Formula & Space group & Functional & Spin contribution to the total magnetic moment with SOC [μB per formula unit] \\
\hline
Mn3Ti3Sb2O16 & P1 & r2SCAN+U & 11.00 \\
Cl14 Pa1 Rb1 & P1 & r2SCAN+rVV10 & 2.00 \\